Computed values

Task: estimate the HSE12s result for WRh2 [I4/mmm, no. 139].
Answer: Debye temperature from elastic constants 428.1 K

Q: What does PET-OMat-S (machine-learned potential) give for La2Ni2Sn2SiGe [Amm2, no. 38] (1/1 superlattice)?
A: The Debye temperature from elastic constants is 236.1 K.